CaBiCr₂O₆ [Pmn2₁, #31] by r²SCAN+U -> energy above hull 36 meV/atom, states at Fermi level 0.16 per eV per atom, unenhanced Sommerfeld coefficient 3.8 mJ/(mol K²), density 6.73 g/cm³, formation energy with spin-orbit coupling -2.213 eV/atom